## KNaTeBr6 (space group P312)
rMS-RPBEl results
unit cell volume (9 atoms): 384.0 Å³

## BiMg$_{2}$VO$_{6}$ (space group Pnma, orthorhombic)
LDA results
cell volume: 505.2 Å³
number of formula units Z: 4